Calculated properties

formula; space group; theory; result
PtS; P42/mmc; MS-PBEl; "volume of the conventional unit cell 74.23 Å³; number of atoms in the cell 4"
Ra2SO; No. 44; r2SCAN; "unit cell volume 481.3 Å³; number of atoms in the cell 16"